- SrRh2O6 (P-31m): WC cell volume 122.0 Å³, number of atoms in the cell 9, volume per atom 13.55 Å³
- Hf2YKO6 (P4/mmm): DFT (PBEsol) cell volume 132.5 Å³, number of formula units Z 1
- Al2AgCuTe4 (P1): DFT-LDA cell volume 451.7 Å³, number of formula units Z 2
- RuNaCsCl6 (C2): r2SCAN+rVV10 cell volume 574.6 Å³, number of atoms in the cell 18
- MoSi2-type Al2Fe: MACE-MPA-0 (machine-learned potential) cell volume (6 atoms) 74.60 Å³, volume per atom 12.43 Å³
- AlNaGe (P4/nmm): r2SCAN meta-GGA cell volume (Z = 2) 126.5 Å³
- Li2InGaTe4 (I-4): r2SCAN meta-GGA cell volume 507.5 Å³, number of formula units Z 2
- Cs4BSe2I3 (C2/m): r2SCAN meta-GGA cell volume (20 atoms) 883.8 Å³
- InTi4 (Immm): r2SCAN meta-GGA cell volume (Z = 2) 181.0 Å³
- Zn2SiTe4 (I-42m): r2SCAN+rVV10 cell volume (Z = 2) 419.0 Å³
- orthorhombic NiYO3: DFT (PBEsol) cell volume (20 atoms) 206.2 Å³
- Cd2Y2Cs2Te5Se (Amm2): PET-OMat-S+D3(BJ) (machine-learned potential) cell volume 845.4 Å³, number of atoms in the cell 24